DFT results

At the r²SCAN+rVV10 level, Cu4Bi2O in I4/mmm shows a magnetic moment per formula unit of 0.00 μB. At the r²SCAN level, CrMn4B3 in I4/mcm shows a magnetic moment per formula unit of 7.3 μB. At the r²SCAN+U level, Ca2V3O8 in C2/m (remark: the magnetic order is undecided) shows a magnetic moment per formula unit of 3.00 μB. According to r²SCAN, Lu3ThV4O12 in Pm has a magnetic moment per formula unit of 0.00 μB. At the optB88-vdW level, ZrVAs2 in P63mc (remark: not the ground state) shows a magnetic moment per formula unit of 1.71 μB. At the HSE06 level, Ti2ReIr2CoAl2 in P-4m2 (remark: another spin order may be lower) shows a magnetic moment per formula unit of 0.76 μB. At the r²SCAN level, TiTaO4 in I-4m2 shows a magnetic moment per formula unit of 0.81 μB. According to HSE06, NaI in F-43m has a magnetic moment per formula unit of 0.00 μB. According to HSE06, wurtzite MgS has a magnetic moment per formula unit of 0.00 μB. At the WC level, NaTi2O4 in Pnma shows a magnetic moment per formula unit of 0.84 μB. At the HSE06 level, Sr2MgMoO6 in I4/m shows a magnetic moment per formula unit of 0.00 μB. According to mBJ, MgMn3SeSTe2 in Pm (remark: not the ground state) has a magnetic moment per formula unit of 15.00 μB. According to r²SCAN+rVV10, Ba2TaS4 in I4/mmm has a magnetic moment per formula unit of 0.00 μB. At the r²SCAN+rVV10 level, La2Bi9SnO2Se7 in Cm shows a magnetic moment per formula unit of 0.00 μB. According to r²SCAN+rVV10, Na3SbTe3 in P213 has a magnetic moment per formula unit of 0.00 μB. According to PBEsol, Co2Ni2IrAl5 in P2/m (remark: another spin order may be lower) has a magnetic moment per formula unit of 0.64 μB. At the r²SCAN+rVV10 level, Zn2Nb2Se5 in P21/c shows a magnetic moment per formula unit of 0.00 μB. According to r²SCAN+U, perovskite CdVO3 in Pnma has a magnetic moment per formula unit of 0.00 μB. According to r²SCAN+rVV10, PdBr2 in C2/m has a magnetic moment per formula unit of 0.00 μB. According to PBEsol, Li2Hg3PbBi4 in P4/mmm has a magnetic moment per formula unit of 0.00 μB. According to HSE06+D3, Bi4Hf3S12 in C2/m has a magnetic moment per formula unit of 0.00 μB. At the PBEsol level, ZrZn2Al in P4/mmm shows a magnetic moment per formula unit of 0.00 μB. At the r²SCAN level, HfPtSb in F-43m shows a magnetic moment per formula unit of 0.00 μB. According to r²SCAN, diopside (CaMgSi2O6) has a magnetic moment per formula unit of 0.00 μB. At the HISS level, CaLaGdCu6 in P63/mmc (remark: another spin order may be lower) shows a magnetic moment per formula unit of 7.70 μB. At the SCAN level, SrCuCl4 in I4/mcm (remark: not the ground state) shows a magnetic moment per formula unit of 1.00 μB. At the r²SCAN level, Ti3ZnGa6 in Cmmm shows a magnetic moment per formula unit of 0.00 μB. At the HSE06+D3 level, Mg2HgTe3 in Cc shows a magnetic moment per formula unit of 0.00 μB. At the r²SCAN+rVV10 level, NbKrF7 in P21/c shows a magnetic moment per formula unit of 0.00 μB. At the LDA level, Ti3Co2PdGe3 in Amm2 shows a magnetic moment per formula unit of 0.01 μB. According to PBE0, NaAuSb in Pnma has a magnetic moment per formula unit of 0.00 μB. At the WC level, MnCo5P in P4/mmm (remark: another spin order may be lower) shows a magnetic moment per formula unit of 2.02 μB.